* NaLaAuBi (No. 216): PBEsol volume of the unit cell 425.0 Å³, number of atoms in the cell 16, volume per atom 26.57 Å³
* La4RuCd (No. 216): r2SCAN unit-cell volume (Z = 16) 2869 Å³
* HfMoSb4 (No. 8): r2SCAN cell volume (12 atoms) 277.4 Å³
* GaSiTe (No. 166): r2SCAN+D4 conventional cell volume (hexagonal axes) 481.1 Å³, number of atoms in the cell 18, volume per atom 26.73 Å³
* CdI2-type PtSe2: rev-vdW-DF2 cell volume 61.66 Å³, number of formula units Z 1
* YZrSb (No. 139): r2SCAN unit cell volume 304.7 Å³, number of atoms in the cell 12
* BaLaRu2Ge2 (No. 99): PBEsol unit cell volume (6 atoms) 141.6 Å³
* Zr2RuOs (No. 225): r2SCAN unit cell volume (Z = 4) 278.9 Å³
* ordered Ba2In0.5Ga2.5Si (No. 44): PBEsol conventional cell volume (24 atoms) 667.3 Å³
* Ba2Ca3Cu4HgO10 (No. 123): r2SCAN+U unit cell volume 285.2 Å³, number of formula units Z 1
* Rb2FeNiF6 (R3m): PBE+U conventional cell volume (hexagonal axes) 944.4 Å³, number of atoms in the cell 60
* Mn2Pt5Al (No. 65): r2SCAN cell volume (Z = 2) 237.0 Å³
* SnSi (Pmma): GFN1-xTB (tight binding) conventional cell volume 217.8 Å³, number of atoms in the cell 8
* VMoPd (No. 129): PBEsol cell volume V 85.90 Å³, number of formula units Z 2
* In2Al6AsPSb6 (Cm): r2SCAN unit cell volume 919.8 Å³, number of atoms in the cell 32, volume per atom 28.74 Å³
* ordered LiBaSr0.5Ca0.5SiN3 (No. 9): r2SCAN volume of the conventional unit cell 868.0 Å³, number of atoms in the cell 56
* KRb3AuICl2 (No. 6): MACE-MPA-0+D3(BJ) (machine-learned potential) unit cell volume 306.9 Å³, number of atoms in the cell 8
* Co2PtCu2 (No. 166): PBEsol cell volume (hexagonal axes) 180.3 Å³, number of formula units Z 3
* TiMo (No. 221): MACE-MPA-0 (machine-learned potential) volume of the conventional unit cell 31.74 Å³, number of formula units Z 1
* ordered Zr0.5Ti1.5Pd2InSb (No. 5): PET-OMat-S (machine-learned potential) volume of the unit cell (24 atoms) 489.9 Å³
* CoI3 (No. 12): LDA unit cell volume 437.5 Å³, number of formula units Z 4
* CuCo(SCN)4 (No. 10): r2SCAN+rVV10 conventional cell volume (Z = 1) 218.8 Å³
* Si: Tersoff (force field) cell volume V 160.3 Å³, number of atoms in the cell 8
* Ta2SeS4 (No. 12): PBE+D3(BJ) unit-cell volume (14 atoms) 280.2 Å³